Compound, Space group, System, Method, Remark, Result
Sc₃GaO₆, No. 148, p-type transport, HSE06+SOC, -, "S (600 K, doping 1e+18 cm⁻³) 816 μV K⁻¹; S (600 K, doping 1e+19 cm⁻³) 618 μV K⁻¹; S (600 K, doping 1e+20 cm⁻³) 420 μV K⁻¹; S (600 K, doping 1e+21 cm⁻³) 226 μV K⁻¹"
BaZn2(BO3)2, P212121, holes, r²SCAN+SOC, "The holes are so heavy that they may hop rather than move in bands, which the calculation assumes", "S (600 K, doping 1e+18 cm⁻³) 849 μV K⁻¹; S (600 K, doping 1e+19 cm⁻³) 651 μV K⁻¹; S (600 K, doping 1e+20 cm⁻³) 452 μV K⁻¹; S (600 K, doping 1e+21 cm⁻³) 251 μV K⁻¹"
Na₂Cd(SO₄)₂, No. 15, electrons in the conduction band, r²SCAN+SOC, -, "S (600 K, doping 1e+18 cm⁻³) -512 μV K⁻¹; S (600 K, doping 1e+19 cm⁻³) -316 μV K⁻¹; S (600 K, doping 1e+20 cm⁻³) -138 μV K⁻¹"
In4P6N12S, Cm, holes, HSE06+SOC, -, "S (600 K, doping 1e+18 cm⁻³) 700 μV K⁻¹; S (600 K, doping 1e+19 cm⁻³) 502 μV K⁻¹; S (600 K, doping 1e+20 cm⁻³) 304 μV K⁻¹; S (600 K, doping 1e+21 cm⁻³) 112 μV K⁻¹"
PtN₂, No. 205, p-type transport, HSE06+SOC, -, "S (600 K, doping 1e+18 cm⁻³) 645 μV K⁻¹; S (600 K, doping 1e+19 cm⁻³) 448 μV K⁻¹; S (600 K, doping 1e+20 cm⁻³) 259 μV K⁻¹; S (600 K, doping 1e+21 cm⁻³) 110 μV K⁻¹"
Sc4O4Se3, Amm2, electrons, r²SCAN+SOC, "The undoped crystal's own electrons and holes change the coefficient by 10 μV/K or more up to 10¹⁸ per cm³ at 900 K, and the second set's often at heavier doping and lower temperature too. Those values hang on the gap, and on giving electrons and holes the same relaxation time. r2SCAN usually makes a gap too narrow. HSE06 gives these bands a gap of 1.39 eV", "S (600 K, doping 1e+18 cm⁻³) -594 μV K⁻¹; S (600 K, doping 1e+19 cm⁻³) -396 μV K⁻¹; S (600 K, doping 1e+20 cm⁻³) -199 μV K⁻¹; S (600 K, doping 1e+21 cm⁻³) -37 μV K⁻¹"
SrTeS₂, No. 15, electrons in the conduction band, HSE06+SOC, -, "S (600 K, doping 1e+18 cm⁻³) -549 μV K⁻¹; S (600 K, doping 1e+19 cm⁻³) -353 μV K⁻¹; S (600 K, doping 1e+20 cm⁻³) -181 μV K⁻¹; S (600 K, doping 1e+21 cm⁻³) -89 μV K⁻¹"
AgCuAl2Se4, I-42m, holes, r²SCAN+SOC, "The undoped crystal's own electrons and holes change the coefficient by 10 μV/K or more up to 10¹⁸ per cm³ at 900 K, and the second set's often at heavier doping and lower temperature too. Those values hang on the gap, and on giving electrons and holes the same relaxation time. r2SCAN usually makes a gap too narrow. HSE06 gives these bands a gap of 1.68 eV", "S (600 K, doping 1e+18 cm⁻³) 682 μV K⁻¹; S (600 K, doping 1e+19 cm⁻³) 484 μV K⁻¹; S (600 K, doping 1e+20 cm⁻³) 293 μV K⁻¹; S (600 K, doping 1e+21 cm⁻³) 137 μV K⁻¹"
ThSiSe, No. 139, p-type transport, HSE06+SOC, -, "S (600 K, doping 1e+19 cm⁻³) 33 μV K⁻¹"
K₃(B₁₂H₁₂)Br, No. 166, p-type transport, r²SCAN+SOC, -, "S (600 K, doping 1e+18 cm⁻³) 772 μV K⁻¹; S (600 K, doping 1e+19 cm⁻³) 574 μV K⁻¹; S (600 K, doping 1e+20 cm⁻³) 375 μV K⁻¹; S (600 K, doping 1e+21 cm⁻³) 176 μV K⁻¹"
In₂S₃, No. 141, p-type transport, r²SCAN+SOC, -, "S (600 K, doping 1e+18 cm⁻³) 681 μV K⁻¹; S (600 K, doping 1e+19 cm⁻³) 482 μV K⁻¹; S (600 K, doping 1e+20 cm⁻³) 284 μV K⁻¹; S (600 K, doping 1e+21 cm⁻³) 90 μV K⁻¹"
MgAu₂F₈, No. 14, electrons in the conduction band, r²SCAN+SOC, -, "S (600 K, doping 1e+18 cm⁻³) -772 μV K⁻¹; S (600 K, doping 1e+19 cm⁻³) -574 μV K⁻¹; S (600 K, doping 1e+20 cm⁻³) -375 μV K⁻¹; S (600 K, doping 1e+21 cm⁻³) -176 μV K⁻¹"
BaSc2S4, Pnma, holes, r²SCAN+SOC, -, "S (600 K, doping 1e+18 cm⁻³) 612 μV K⁻¹; S (600 K, doping 1e+19 cm⁻³) 415 μV K⁻¹; S (600 K, doping 1e+20 cm⁻³) 230 μV K⁻¹; S (600 K, doping 1e+21 cm⁻³) 95 μV K⁻¹"
SrSnS₂, No. 14, p-type transport, r²SCAN+SOC, -, "S (600 K, doping 1e+18 cm⁻³) 509 μV K⁻¹; S (600 K, doping 1e+19 cm⁻³) 315 μV K⁻¹; S (600 K, doping 1e+20 cm⁻³) 147 μV K⁻¹; S (600 K, doping 1e+21 cm⁻³) 69 μV K⁻¹"
Mg₂C, No. 225, p-type transport, HSE06+SOC, -, "S (600 K, doping 1e+18 cm⁻³) 760 μV K⁻¹; S (600 K, doping 1e+19 cm⁻³) 562 μV K⁻¹; S (600 K, doping 1e+20 cm⁻³) 364 μV K⁻¹; S (600 K, doping 1e+21 cm⁻³) 173 μV K⁻¹"
ordered Mg₀.₅Zn₀.₅Te, No. 122, electrons in the conduction band, r²SCAN+SOC, -, "S (600 K, doping 1e+18 cm⁻³) -360 μV K⁻¹; S (600 K, doping 1e+19 cm⁻³) -179 μV K⁻¹; S (600 K, doping 1e+20 cm⁻³) -116 μV K⁻¹"
TeSe₂, No. 166, electrons in the conduction band, HSE06+SOC, -, "S (600 K, doping 1e+18 cm⁻³) -145 μV K⁻¹; S (600 K, doping 1e+19 cm⁻³) -133 μV K⁻¹; S (600 K, doping 1e+20 cm⁻³) -62 μV K⁻¹"
NaBaSbS₃, No. 14, p-type transport, HSE06+SOC, -, "S (600 K, doping 1e+18 cm⁻³) 621 μV K⁻¹; S (600 K, doping 1e+19 cm⁻³) 423 μV K⁻¹; S (600 K, doping 1e+20 cm⁻³) 234 μV K⁻¹; S (600 K, doping 1e+21 cm⁻³) 76 μV K⁻¹"
TbAsO4, I41/amd, holes, HSE06, -, "S (600 K, doping 1e+18 cm⁻³) 842 μV K⁻¹; S (600 K, doping 1e+19 cm⁻³) 643 μV K⁻¹; S (600 K, doping 1e+20 cm⁻³) 445 μV K⁻¹; S (600 K, doping 1e+21 cm⁻³) 249 μV K⁻¹"
Sn(SO₃)₂, No. 14, p-type transport, r²SCAN+SOC, -, "S (600 K, doping 1e+18 cm⁻³) 699 μV K⁻¹; S (600 K, doping 1e+19 cm⁻³) 500 μV K⁻¹; S (600 K, doping 1e+20 cm⁻³) 304 μV K⁻¹; S (600 K, doping 1e+21 cm⁻³) 121 μV K⁻¹"
Ba₃YInS₆, No. 167, p-type transport, HSE06+SOC, -, "S (600 K, doping 1e+18 cm⁻³) 751 μV K⁻¹; S (600 K, doping 1e+19 cm⁻³) 552 μV K⁻¹; S (600 K, doping 1e+20 cm⁻³) 355 μV K⁻¹; S (600 K, doping 1e+21 cm⁻³) 163 μV K⁻¹"
D022 NbAl3, I4/mmm, holes, r²SCAN+SOC, "The undoped crystal's own electrons and holes change the coefficient by 10 μV/K or more up to 10²¹ per cm³ at 300 K, up to 10²¹ at 600 K and up to 10²¹ at 900 K, and the second set's often at heavier doping and lower temperature too. Those values hang on the overlap, and on giving electrons and holes the same relaxation time. HSE06 gives these bands no gap", "S (600 K, doping 1e+18 cm⁻³) 14 μV K⁻¹; S (600 K, doping 1e+19 cm⁻³) 14 μV K⁻¹; S (600 K, doping 1e+20 cm⁻³) 18 μV K⁻¹; S (600 K, doping 1e+21 cm⁻³) 47 μV K⁻¹"
HfNiSi, No. 62, electrons in the conduction band, r²SCAN+SOC, "The undoped crystal's own electrons and holes change the coefficient by 10 μV/K or more up to 10²¹ per cm³ at 300 K, up to 10²¹ at 600 K and up to 10²¹ at 900 K, and the second set's often at heavier doping and lower temperature too. Those values hang on the overlap, and on giving electrons and holes the same relaxation time. HSE06 gives these bands no gap", "S (600 K, doping 1e+18 cm⁻³) -48 μV K⁻¹; S (600 K, doping 1e+19 cm⁻³) -49 μV K⁻¹; S (600 K, doping 1e+20 cm⁻³) -57 μV K⁻¹; S (600 K, doping 1e+21 cm⁻³) -91 μV K⁻¹"
Rb2PtI6, Fm-3m, holes, r²SCAN+SOC, "The undoped crystal's own electrons and holes change the coefficient by 10 μV/K or more up to 10¹⁹ per cm³ at 600 K and up to 10²⁰ at 900 K, and the second set's often at heavier doping and lower temperature too. Those values, of which some even have their sign reversed, hang on the gap, and on giving electrons and holes the same relaxation time. r2SCAN usually makes a gap too narrow. HSE06 gives these bands a gap of 0.91 eV", "S (600 K, doping 1e+18 cm⁻³) -127 μV K⁻¹; S (600 K, doping 1e+19 cm⁻³) 356 μV K⁻¹; S (600 K, doping 1e+20 cm⁻³) 287 μV K⁻¹; S (600 K, doping 1e+21 cm⁻³) 126 μV K⁻¹"
Zn₃BeO₄, No. 31, p-type transport, r²SCAN+SOC, -, "S (600 K, doping 1e+18 cm⁻³) 730 μV K⁻¹; S (600 K, doping 1e+19 cm⁻³) 532 μV K⁻¹; S (600 K, doping 1e+20 cm⁻³) 340 μV K⁻¹; S (600 K, doping 1e+21 cm⁻³) 174 μV K⁻¹"
Ca₄BiSbS, No. 107, p-type transport, HSE06+SOC, -, "S (600 K, doping 1e+18 cm⁻³) 471 μV K⁻¹; S (600 K, doping 1e+19 cm⁻³) 281 μV K⁻¹; S (600 K, doping 1e+20 cm⁻³) 128 μV K⁻¹"
Na6WP4, P63mc, electrons, HSE06+SOC, -, "S (600 K, doping 1e+18 cm⁻³) -719 μV K⁻¹; S (600 K, doping 1e+19 cm⁻³) -520 μV K⁻¹; S (600 K, doping 1e+20 cm⁻³) -323 μV K⁻¹; S (600 K, doping 1e+21 cm⁻³) -134 μV K⁻¹"
ordered BaSe₀.₂₅S₀.₇₅, No. 65, electrons in the conduction band, r²SCAN+SOC, -, "S (600 K, doping 1e+18 cm⁻³) -592 μV K⁻¹; S (600 K, doping 1e+19 cm⁻³) -394 μV K⁻¹; S (600 K, doping 1e+20 cm⁻³) -204 μV K⁻¹; S (600 K, doping 1e+21 cm⁻³) -64 μV K⁻¹"
Ba2WO5, Pnma, electrons, HSE06+SOC, -, "S (600 K, doping 1e+18 cm⁻³) -714 μV K⁻¹; S (600 K, doping 1e+19 cm⁻³) -516 μV K⁻¹; S (600 K, doping 1e+20 cm⁻³) -317 μV K⁻¹; S (600 K, doping 1e+21 cm⁻³) -113 μV K⁻¹"
Sn5TeS4, C2/m, holes, HSE06+SOC, -, "S (600 K, doping 1e+18 cm⁻³) 17 μV K⁻¹; S (600 K, doping 1e+19 cm⁻³) 85 μV K⁻¹; S (600 K, doping 1e+20 cm⁻³) 89 μV K⁻¹"
Ca₃As₂P, No. 189, electrons in the conduction band, HSE06+SOC, -, "S (600 K, doping 1e+18 cm⁻³) -398 μV K⁻¹; S (600 K, doping 1e+19 cm⁻³) -355 μV K⁻¹; S (600 K, doping 1e+20 cm⁻³) -180 μV K⁻¹; S (600 K, doping 1e+21 cm⁻³) -49 μV K⁻¹"
CuHg₂AlTe₄, No. 31, p-type transport, HSE06+SOC, -, "S (600 K, doping 1e+18 cm⁻³) 519 μV K⁻¹; S (600 K, doping 1e+19 cm⁻³) 328 μV K⁻¹; S (600 K, doping 1e+20 cm⁻³) 169 μV K⁻¹; S (600 K, doping 1e+21 cm⁻³) 47 μV K⁻¹"